CoMg<sub>3</sub>O<sub>48</sub>P<sub>16</sub>V<sub>4</sub> (#3) by r²SCAN+U (remark: the magnetic order is undecided) => magnetic moment 9.00 μB per formula unit
As<sub>2</sub>H<sub>6</sub>Si<sub>3</sub> (#217) by DFT (r2SCAN) => magnetic moment 0.00 μB/formula unit
AsNiZn (#216) by r²SCAN+rVV10 => net moment per formula unit 0.00 μB
Li3FeN2 (Ibam) by DFT (PBE) (remark: other calculations of this phase find no net moment) => net magnetic moment per formula unit 0.93 μB
CsSiN2H (Cmce) by r²SCAN+rVV10 => net magnetic moment per formula unit 0.00 μB
rutile CrO<sub>2</sub> (#136) by hybrid DFT (HSE06) => net magnetic moment per formula unit 2.00 μB
B<sub>2</sub>BeMn<sub>2</sub> (#127) by DFT (r2SCAN) => total spin moment 0.00 μB per formula unit
Cu<sub>2</sub>InTi<sub>2</sub> (#127) by DFT (r2SCAN) => total magnetic moment 0.00 μB/formula unit
CrN<sub>2</sub>Zr (#62) by DFT (r2SCAN) => magnetic moment per formula unit 0.00 μB
Ni<sub>5</sub>Si<sub>3</sub>Sr<sub>2</sub> (#164) by r²SCAN+rVV10 => magnetic moment 0.00 μB per formula unit
Cu<sub>3</sub>Ni<sub>5</sub>Ru (#44) by DFT (PBEsol) (remark: another spin order may be lower) => net moment 3.51 μB per formula unit
monoclinic CeSeSI2 (C2/m, monoclinic) by r²SCAN+rVV10 => total magnetic moment 0.00 μB per formula unit